Computed values

Formula  Symmetry  Method  States at Fermi level with spin-orbit coupling [per eV per atom]
La2Au3ZnAl4  P-4m2  r2SCAN meta-GGA  0.45